DFT results

Q: What does r2SCAN-L give for hexagonal FeGe [P6/mmm] (remark: other calculations of this phase find no net moment)?
A: The net magnetic moment per formula unit is 1.44 μB.

Task: estimate the DFT (r2SCAN) result for CaLu$_2$HfSe$_6$ [C2/m].
Answer: net moment per formula unit 0.00 μB

Task: estimate the PBEsol+SOC result for Mo3Se4 [R-3m] (remark: not the ground state; doubtful: a missing or small moment may come from starting with too little spin, or none).
Answer: net magnetic moment per formula unit 1.63 μB

Q: What does DFT (r2SCAN) give for Bi$_2$GaO$_6$ [P4$_2$/mnm]?
A: The total spin moment is 0.00 μB per formula unit.

Task: estimate the DFT (r2SCAN) result for LaMgAlSiN$_4$ [P3$_1$].
Answer: magnetic moment 0.00 μB per formula unit

Task: estimate the DFT (PBE) result for CaCo$_6$As$_4$ [P$\bar{6}$m2].
Answer: magnetic moment per formula unit 0.43 μB

Task: estimate the r2SCAN+rVV10 result for WSbO$_5$ [P$\bar{1}$].
Answer: magnetic moment 0.00 μB/formula unit

Task: estimate the DFT (r2SCAN) result for tetragonal K1 O1 Te2 Ti2 [P4/mmm].
Answer: net magnetic moment per formula unit 0.00 μB